First-principles data

Calculations on TbPtGe$_2$ (space group Immm) with r²SCAN (remark: 4f levels left out) yield a convex hull distance ΔE$_{hull}$ of 0.0 meV per atom, a N(E$_F$) of 0.27 per eV per atom, a band value of the electronic specific heat coefficient of 2.52 mJ/(mol K²), a density of 10.73 g/cm3 and a formation energy per atom including spin-orbit coupling of -0.936 eV per atom.